We ran r²SCAN+U on VCrLiO₄ in No. 74 (remark: the magnetic order is undecided) and found that its net magnetic moment is 0.00 μB/atom. When Cu₂KRb₃As₂ in No. 6 is calculated with DFT-PBEsol, the formation energy is -0.29 eV/atom. We ran r²SCAN+U on V₂ZnO₄ in No. 88 (absolute temperature 600 K) and found that its cubic forces at classical thermal displacements percent of harmonic is 24, its four phonon percent of heat carrying phonons scattering is 9 and its tunnelling percent of conductivity is 4. We ran DFT-r2SCAN on VTi₃N₄ in No. 221 and found that its reflectance (450 nm) is 36 %, its reflectance (550 nm) is 65 %, its reflectance (633 nm) is 67 % and its reflectance (650 nm) is 67 %. We ran r²SCAN+rVV10 on TaIrTe4 in Pmn21 and found that its resistivity times mean free path along worst axis is 601 ×10⁻¹⁶ Ω m². When InAuPdNi in No. 47 is calculated with DFT-r2SCAN, the mean Bader basin volume (Ni) is 12.4 Å³, the mean Bader basin volume (Pd) is 16.3 Å³, the mean Bader basin volume (Au) is 18.9 Å³ and the mean Bader basin volume (In) is 14.6 Å³. We ran DFT-r2SCAN on Pd₅BaGe₂ in No. 71 and found that its plasma frequency is 3.88 eV, its rms Fermi velocity is 4.80 ×10⁵ m/s, its resistivity times mean free path is 16.7 ×10⁻¹⁶ Ω m², its lowest plasma frequency is 3.31 eV, its highest plasma frequency is 4.69 eV and its resistivity times mean free path along best axis is 12.3 ×10⁻¹⁶ Ω m². We ran DFT-r2SCAN on In3GaAl2As6 in Pmm2 (remark: without LO-TO splitting) and found that its highest zone-center phonon frequency is 349 cm-1. When Co₇Fe₅Si₄ in No. 215 is calculated with DFT-r2SCAN, the net magnetic moment is 1.44 μB/atom. When AuV₃C in No. 221 is calculated with DFT-r2SCAN, the shear modulus is 128 GPa, the Young's modulus is 315 GPa, the Poisson ratio is 0.23, the density is 9.30 g/cm³, the hydrostatic bulk modulus is 193 GPa and the universal anisotropy index is 0.18. We ran DFT-r2SCAN on Rh₂RuFe in No. 139 and found that its net magnetic moment is 0.00 μB/atom. When WCs₂Br₄Cl₂ in No. 12 is calculated with DFT-HSE06, the sizes of the largest moments within atomic spheres (W) is 1.21 μB.